Task: estimate the HSE12s result for HfNb2Mo3 in #38.
Answer: unit-cell volume 204.6 Å³, number of formula units Z 2 and volume per atom 17.05 Å³

Task: estimate the r2SCAN meta-GGA result for Ba2MgF6 in #139.
Answer: cell volume V 266.5 Å³ and number of formula units Z 2

Q: What does r2SCAN+rVV10 give for TlGeSbTe3 in #156?
A: The unit-cell volume is 185.9 Å³, the number of formula units Z is 1 and the volume per atom is 30.99 Å³.

Task: estimate the r2SCAN meta-GGA result for Li6Pt3Sn in R3m.
Answer: unit-cell volume (hexagonal axes) 438.9 Å³ and number of atoms in the cell 30

Q: What does SevenNet-0 (machine-learned potential) give for SrCaBi in #139?
A: The cell volume V (Z = 4) is 444.7 Å³ and the volume per atom is 37.06 Å³.

Q: What does HSE06 hybrid DFT give for LaZnAl2Si in #42?
A: The cell volume V (Z = 4) is 389.4 Å³.

Q: What does PBE+D3 give for InGaAlSb3 in #44?
A: The volume of the unit cell is 380.4 Å³, the number of atoms in the cell is 12 and the volume per atom is 31.70 Å³.

Task: estimate the HSE06 hybrid DFT result for Pb4S2SeTe in #121.
Answer: volume of the conventional unit cell 635.6 Å³ and number of formula units Z 2

Task: estimate the r2SCAN+D3(BJ) result for MgS in R3m.
Answer: unit cell volume (hexagonal axes, Z = 15) 670.2 Å³ and volume per atom 22.34 Å³

Task: estimate the r2SCAN+rVV10 result for Cs2SnGeCl6 in #160.
Answer: unit cell volume (hexagonal axes) 968.1 Å³ and number of formula units Z 3

Q: What does PBE+D3(BJ) give for WNbS2Se2 in #187?
A: The cell volume is 115.2 Å³ and the number of formula units Z is 1.

Task: estimate the r2SCAN meta-GGA result for ScAlN2 in #166.
Answer: cell volume V (hexagonal axes, 12 atoms) 118.2 Å³

Task: estimate the DFT (PBE) result for Ga2AlInO6 in #8.
Answer: volume of the conventional unit cell 232.0 Å³ and number of formula units Z 2

Task: estimate the PBE+D3(BJ) result for AlB3Sb4 in #44.
Answer: unit cell volume (16 atoms) 365.3 Å³ and volume per atom 22.83 Å³

Q: What does SOGGA give for TaWV2C4 in #156?
A: The unit-cell volume is 79.30 Å³ and the number of atoms in the cell is 8.

Q: What does r2SCAN meta-GGA give for FeB-type HfSi?
A: The cell volume V is 135.5 Å³, the number of formula units Z is 4 and the volume per atom is 16.94 Å³.

Q: What does r2SCAN+rVV10 give for Tl2O in R-3m?
A: The cell volume V (hexagonal axes) is 408.4 Å³ and the number of atoms in the cell is 18.

Task: estimate the MACE-MPA-0 (machine-learned potential) result for zinc-blende MgSe.
Answer: unit cell volume 216.7 Å³ and number of atoms in the cell 8

Task: estimate the DFT-LDA result for cubic BaFeO3 in #221.
Answer: cell volume V (5 atoms) 57.38 Å³

Q: What does rev-vdW-DF2 give for BaPdAsO6 in #149?
A: The volume of the conventional unit cell (9 atoms) is 130.4 Å³.

Task: estimate the DFT (PBEsol) result for Pd2Ga in #12.
Answer: unit cell volume (12 atoms) 172.9 Å³

Q: What does r2SCAN meta-GGA give for AuGeP in #160?
A: The volume of the conventional unit cell (hexagonal axes) is 196.2 Å³ and the number of formula units Z is 3.

Q: What does DFT (PBEsol) give for MnFeNi2 in Pmmm (remark: not the ground state)?
A: The unit-cell volume is 42.49 Å³, the number of formula units Z is 1 and the volume per atom is 10.62 Å³.

Q: What does SevenNet-0 (machine-learned potential) give for NbSi2C3 in P3m1?
A: The unit cell volume (Z = 2) is 139.8 Å³ and the volume per atom is 11.65 Å³.

Task: estimate the r2SCAN+rVV10 result for NaSr2Mg2O2F5 in #139.
Answer: unit cell volume (24 atoms) 304.3 Å³

Q: What does HSE06+D3(BJ) give for C7H12Cl6N6O6 in C2?
A: The unit-cell volume is 890.4 Å³ and the number of formula units Z is 2.

Task: estimate the PBE+U result for PbCrBO4 in Pnma.
Answer: unit-cell volume 360.4 Å³ and number of formula units Z 4

Q: What does r2SCAN meta-GGA give for tetragonal LiYO2 in I41/amd?
A: The conventional cell volume (16 atoms) is 204.3 Å³ and the volume per atom is 12.77 Å³.

Q: What does r2SCAN meta-GGA give for MgHf3N in #221?
A: The conventional cell volume (5 atoms) is 87.65 Å³.

Task: estimate the r2SCAN meta-GGA result for Cu10Ge3 in #12.
Answer: volume of the unit cell (Z = 2) 318.2 Å³

Task: estimate the r2SCAN meta-GGA result for Y2Au4ZnIn in #166.
Answer: volume of the unit cell (hexagonal axes) 486.7 Å³, number of formula units Z 3 and volume per atom 20.28 Å³

Q: What does GFN1-xTB (tight binding) give for GaAl2P3 in #156?
A: The conventional cell volume (6 atoms) is 130.6 Å³.